According to r2SCAN meta-GGA, Cs4SnGeI7Cl5 (#1) has a cell volume V of 728.9 Å³ and a number of formula units Z of 1.